DFT results

With r²SCAN+rVV10, we obtain for Rh3Cr2 in I4/mmm a conventional cell volume (10 atoms) of 133.8 Å³ and a volume per atom of 13.38 Å³. Calculations on TiPtO4 in I4_1md with r2SCAN yield a conventional cell volume (Z = 4) of 256.8 Å³. With MACE-MPA-0 (machine-learned potential), we obtain for AgYCaGe in C2/m a conventional cell volume of 401.6 Å³ and a number of formula units Z of 4. Calculations on GaSrB2S6 in R-3 with PBEsol yield a conventional cell volume (hexagonal axes, Z = 3) of 629.9 Å³ and a volume per atom of 21.00 Å³. Calculations on FeNi in P2/m with r2SCAN yield a conventional cell volume of 67.38 Å³ and a number of formula units Z of 3. With r2SCAN, we obtain for CdAg2Ca5 in I4/mcm a conventional cell volume of 973.4 Å³, a number of atoms in the cell of 32 and a volume per atom of 30.42 Å³. With PBEsol, we obtain for HfCoSi in Pnma a conventional cell volume of 168.3 Å³ and a number of atoms in the cell of 12. With r2SCAN, we obtain for ScTcSn4 in I4/mcm a conventional cell volume (Z = 4) of 533.0 Å³.